DFT results

| Formula | Symmetry | Case | Functional | Remark | Result | observed |
|---|---|---|---|---|---|---|
| LaRhAl₆ | P4/mmm | - | r²SCAN | - | L* (CIELAB colour) 79; CIE a* 1; colour coordinate b* 1; CIELAB chroma 1 | - |
| La2Ni2In | P4/mbm | La 3d5/2 core level | HSE06 | - | Fermi-referenced EB 826.72 eV | - |
| La₅Ni₆In₁₁ | Cmmm | - | r²SCAN | - | mean atomic volume 22 Å³ per atom | - |
| TlMnFe2Cl8 | P1 | - | r2SCAN+U+rVV10 | - | hull distance 59 meV atom⁻¹; density ρ 3.42 g/cc; formation energy per atom including spin-orbit coupling -1.198 eV/atom | - |
| Sr₂Au₃Ga₄Sb | C222 | In substitutional on Ga (site 1 of 3), substituted fraction x = 1/12 | HSE06 | doubtful: it includes the strain energy of another functional's geometry | substitution energy 0.1 eV | - |
| CuMoO₄ (copper molybdate) | C2/c | - | r2SCAN+U | - | compression modulus 5 GPa | CuMoO4 (γ, P-1): bulk modulus = 68 GPa (powder, third-order Birch-Murnaghan fit, B0' = 3.1, high-pressure XRD) |
| Ba₃MgSi₂O₈ | P3̄ | free holes | HSE06 + spin-orbit coupling | The holes are so heavy that they may hop rather than move in bands, which the calculation assumes | max. power factor/τ (T = 300 K) 9.0 ×10¹⁰ W/(m K² s); max. power factor/τ (T = 600 K) 14 ×10¹⁰ W/(m K² s); max. power factor/τ (T = 900 K) 17 ×10¹⁰ W/(m K² s) | - |
| tetragonal InGaSb₂(001) [zincblende (100)]/chalcopyrite ZnSnSb₂(100), lattice match 3 | - | - | r2SCAN+rVV10 | - | shortest cross-interface distance d_min 2.64 Å | - |
| Sb2Br9 | P-3m1 | - | r2SCAN+rVV10 | - | net magnetic moment μ 0.0 μB/atom | - |
| Sr₃Ga₂N₄ | C2/c | absolute temperature 600 K | r²SCAN | - | κL ∥ a (within one 100 nm grain) 1.8 W/mK; lattice thermal conductivity κL of an individual 100 nm crystallite along the b axis 1.8 W/mK; phonon thermal conductivity in the c direction inside one 100 nm grain 1.8 W/mK | - |
| Sr₂Al | C2/m | - | r²SCAN | - | G 12 GPa; elastic modulus (E) 29 GPa | - |
| TaSi₂ deposited on O-terminated diamond(111) | - | - | r2SCAN with HSE06 band edges | this method failed its lab check | n-type barrier height 2.65 eV; p-type barrier height 2.65 eV | - |
| sinoite (disilicon dinitride oxide) | - | silicon–oxygen divacancy (Va(Si)–Va(O)) | PBE0 | v_O–v_Si(-4) may not be converged; v_Si(-4) may not be converged; v_Si can rearrange into a lower defect | complex binding energy (Va(O)⁰ + Va(Si)⁴⁻ → (Va(O)–Va(Si))⁴⁻, isolated defects minus complex) 1.45 eV | - |
| Fr₃Ca₂At₂Br₅ | I4/mmm | - | r2SCAN+rVV10 | - | At 6p PDOS per atom integrated over occupied states 5.7; centre of gravity of the occupied At 6p states with respect to the top of the valence band -0.39 eV; Br 4p PDOS per atom integrated over occupied states 5.8; centre of gravity of the occupied Br 4p states with respect to the top of the valence band -1.85 eV | - |
| Mg₁₁Zn₄TiS₁₆ | Fmm2 | - | r²SCAN | - | density ρ 3.27 g/cc; E_compound − E_competing phases 110 meV atom⁻¹; cohesive energy (E_coh) 3.79 eV/atom; DOS at EF 0.11 per eV per atom | - |
| β-BaO₂H₂(101̄)/tetragonal BaTiO₃(210) interface | - | - | r2SCAN+rVV10 with HSE06 band edges | - | valence band lineup (BaO₂H₂ measured from BaTiO₃) -1.17 eV; conduction band lineup (BaO₂H₂ measured from BaTiO₃) 2.02 eV | - |
| LiSrN | P4₂/mmc | (101) surface, outermost layer a half-occupied layer of Li, subsurface Sr, from the bulk band edges | HSE06 | - | E_vac − E_CBM 1.1 eV | - |
| Sr₂NdCu₂GaO₇ | Ima2 | - | r²SCAN | 4f levels left out | spontaneous polarisation 23.2 μC/cm2; upper bound on the polarization switching barrier 44.8 meV atom⁻¹; upper bound to the double-well depth of the polar distortion 44.8 meV atom⁻¹; intrinsic coercive field Ec (upper bound) 36.3 MV/cm; energy of the nonpolar reference structure relative to the polar phase 44.8 meV atom⁻¹ | - |
| KCrSe₂ | R3m | - | r²SCAN | - | ΔHf -1.1 eV/atom | - |
| HP2-SiS2 | P21/c | S on Si's site, site 4e at 0.2 0.13 0.66 | r2SCAN with HSE06 band edges | - | (+/2+) double donor level above the valence band 0.99 eV; (+/2+) double donor level below the conduction band 2.87 eV; (0/+) donor level above the valence band 1.16 eV; donor ionization energy (0/+) 2.70 eV; acceptor ionization energy (−/0) 2.34 eV; (−/0) acceptor level below the conduction band 1.52 eV | - |
| RbHoO₂ | R3̄m | - | r²SCAN | - | phonon frequency ω of the mode with the highest Raman intensity 367 cm⁻¹; orientationally averaged clamped-ion permittivity 3.46 | - |
| Zr3HfN2 | Amm2 | - | PBEsol | - | mean atomic volume 16 Å³ per atom | - |
| Ti₂Ir₂GaAl | P6̄m2 | - | r²SCAN | - | main component Vzz of the EFG tensor at Ti -0.65 ×10²¹ V/m²; asymmetry parameter of the electric field gradient at Ti 0.01; unsigned quadrupole coupling constant (QCC) of Ti 3.87 MHz; highest NQR transition frequency for Ti 0.829 MHz; main component Vzz of the EFG tensor at Ga 6.57 ×10²¹ V/m²; asymmetry parameter of the electric field gradient at Ga 0.00 | - |
| Ba₃Te₂S | P3̄m1 | - | r2SCAN+rVV10 | - | Pugh's ratio B/G 1.76; longitudinal speed of sound 3.60 km/s; transverse acoustic velocity 2.05 km/s; mean sound velocity vm 2.28 km/s; Debye temperature TD 199 K; minimum lattice thermal conductivity 0.37 W/mK | - |
| Ca₂LaZn | P4mm | - | r²SCAN | - | partial DOS of Ca 3d states at EF per eV and Ca atom 0.39; partial DOS of La 5d states at EF per eV and La atom 0.90; partial DOS of La 4f states at EF per eV and La atom 0.085; partial DOS of Zn 3d states at EF per eV and Zn atom 0.008 | - |
| 2H-tungsten diselenide | P6₃/mmc | uniaxial [0001] strain of -2% | LDA | - | total energy per atom referenced to zero strain 1.604 meV atom⁻¹; applied uniaxial stress (σ > 0 for tension) -1.294 GPa | - |
| Ag6SiO4(SO4) | I41/amd | (001) surface, ending in half a plane of Ag over 4 O | r²SCAN | - | specific surface energy 0.9 J/m2 | - |
| ZnPtTaO₆ | P4₂nm | - | r²SCAN | - | O 2p PDOS per atom integrated over occupied states 4.9; O 2p-band center vs. EF (occupied states) -3.34 eV | - |
| Cs₃Sn₂I₉ | P3̄m1 | - | r2SCAN+rVV10 | - | Cs 5p PDOS per atom integrated over occupied states 6.0; Cs 5p-band center vs. EF (occupied states) -8.43 eV; Sn 5s PDOS per atom integrated over occupied states 1.6; Sn 5s-band center vs. EF (occupied states) -7.03 eV; Sn 5p PDOS per atom integrated over occupied states 2.0; I 5p PDOS per atom integrated over occupied states 5.4 | - |
| La₃PtGe | Pnma | - | r²SCAN | - | net magnetic moment μ 0.2 μB/atom | - |
| Na₃Cd₂PdO₆ | C2/m | - | r²SCAN | - | mean atomic volume 12 Å³ per atom | - |
| Sc₂O₂Te | I4/mmm | - | r²SCAN | - | Sc–O nearest-neighbor distance 2.09 Å; Sc–Te nearest-neighbor distance 3.28 Å | - |